Ca7 N6 Zr1 (space group Ibam); DFT (r2SCAN); energy above hull 58 meV/atom; cohesive energy 4.63 eV/atom; density 3.13 g/cm³
NaLi6SbO6 (space group R-3m); DFT (r2SCAN); energy above hull 0.0 meV/atom; cohesive energy 4.14 eV/atom; density 3.43 g/cm³; formation energy with spin-orbit coupling -1.982 eV/atom
F8 Rh1 Sr2 (space group C2/m); DFT (r2SCAN); energy above hull 19 meV/atom; cohesive energy 4.57 eV/atom; density 4.23 g/cm³
C4H14N2O7S2Zn (space group P-1); r2SCAN+rVV10; energy above hull 161 meV/atom; cohesive energy 4.05 eV/atom; density 2.13 g/cm³
C12H10N6 (space group P-1); r2SCAN+rVV10; energy above hull 268 meV/atom; cohesive energy 5.08 eV/atom; density 1.52 g/cm³
Ho1 O4 Sb1 (space group P2_1/c); DFT (r2SCAN) (remark: 4f levels left out); energy above hull 0.0 meV/atom; density 7.87 g/cm³; formation energy with spin-orbit coupling -2.646 eV/atom
manganotantalite (manganese(II) tantalate); r2SCAN+U; energy above hull 0.0 meV/atom; density 8.00 g/cm³; formation energy with spin-orbit coupling -2.998 eV/atom [experiment: density = 8.003 g/cm³ (manganotantalite, given as specific gravity)]
Au3 Fr1 K2 Sb2 (space group R-3m); r2SCAN+rVV10; energy above hull 0.0 meV/atom; density 7.46 g/cm³; formation energy with spin-orbit coupling -0.512 eV/atom
C8H18Cl2N2PtS2 (space group P-1); r2SCAN+rVV10; energy above hull 178 meV/atom; cohesive energy 4.10 eV/atom; density 2.24 g/cm³; formation energy with spin-orbit coupling -0.215 eV/atom
B1 H5 P2 (space group P1); r2SCAN+rVV10; energy above hull 79 meV/atom; cohesive energy 3.20 eV/atom; density 1.45 g/cm³
RbCoInF6 (space group C2/c); r2SCAN+U; energy above hull 33 meV/atom; density 3.98 g/cm³
Ce1 Na1 Se1 Te1 (space group R3m); r2SCAN+rVV10; energy above hull 11 meV/atom; cohesive energy 4.42 eV/atom; density 5.06 g/cm³; formation energy with spin-orbit coupling -1.742 eV/atom
Cu(C3H4O3N)2·2H2O (space group P-1); r2SCAN+rVV10; energy above hull 250 meV/atom; cohesive energy 4.42 eV/atom; density 2.03 g/cm³
Cl5 Na2 Np1 (space group Cmcm); r2SCAN+U; energy above hull 73 meV/atom; density 3.02 g/cm³
SmUO4 (space group R-3m); r2SCAN+U (remark: 4f levels left out); energy above hull 0.0 meV/atom; density 9.41 g/cm³; net moment without 4f moments 0.00 μB per formula unit
Ag1 Br4 Pd1 (space group C2/c); r2SCAN+rVV10; energy above hull 28 meV/atom; cohesive energy 2.61 eV/atom; density 5.73 g/cm³